Simulation summary

calcium carbide (Immm)
functional: r²SCAN
first-neighbor distance r(C–C): 1.25 angstrom
nearest-neighbour bond length d(Ca–C): 2.62 angstrom

InLiTeS4 (Imma)
functional: r²SCAN
nearest-neighbour bond length d(Li–S): 2.44 angstrom
nearest-neighbour bond length d(In–S): 2.61 angstrom
nearest-neighbour bond length d(Te–S): 2.68 angstrom

ReSrN3 (C2/c)
functional: r²SCAN
nearest-neighbour bond length d(Re–N): 1.73 angstrom
nearest-neighbour bond length d(Sr–N): 2.51 angstrom

Al2Cu4Zr (P21/m)
functional: r²SCAN
first-neighbor distance r(Cu–Cu): 2.43 angstrom
nearest-neighbour bond length d(Cu–Al): 2.45 angstrom
nearest-neighbour bond length d(Zr–Cu): 2.75 angstrom

Pt4La3Si2 (C2/m)
functional: r²SCAN
nearest-neighbour bond length d(Pt–Si): 2.38 angstrom
nearest-neighbour bond length d(La–Pt): 3.13 angstrom

ScSrSi (P4/nmm)
functional: r²SCAN
nearest-neighbour bond length d(Sc–Si): 2.84 angstrom
nearest-neighbour bond length d(Sr–Si): 3.38 angstrom

LaZn3P3 (Pnma)
functional: r²SCAN
nearest-neighbour bond length d(Zn–P): 2.37 angstrom
nearest-neighbour bond length d(La–P): 2.99 angstrom

Rh2FeZr3 (P4/mmm)
functional: r²SCAN
nearest-neighbour bond length d(Zr–Fe): 2.78 angstrom
nearest-neighbour bond length d(Zr–Rh): 2.80 angstrom

Ag2Mg3La (P6/mmm)
functional: r²SCAN
nearest-neighbour bond length d(Mg–Ag): 2.79 angstrom
nearest-neighbour bond length d(La–Ag): 3.32 angstrom

In2MgSrI6 (R3)
functional: r2SCAN+rVV10
nearest-neighbour bond length d(Mg–I): 2.90 angstrom
nearest-neighbour bond length d(Sr–I): 3.22 angstrom
nearest-neighbour bond length d(In–I): 3.45 angstrom

C6H5IN2O2 (P-1)
functional: r2SCAN+rVV10
nearest-neighbour bond length d(H–N): 1.01 angstrom
nearest-neighbour bond length d(C–H): 1.08 angstrom
nearest-neighbour bond length d(O–N): 1.24 angstrom
nearest-neighbour bond length d(C–N): 1.34 angstrom
first-neighbor distance r(C–C): 1.37 angstrom
nearest-neighbour bond length d(C–I): 2.10 angstrom

ordered Hg0.75Cd0.25Br2 (R-3m)
functional: r2SCAN+rVV10
nearest-neighbour bond length d(Cd–Br): 2.79 angstrom
nearest-neighbour bond length d(Hg–Br): 2.81 angstrom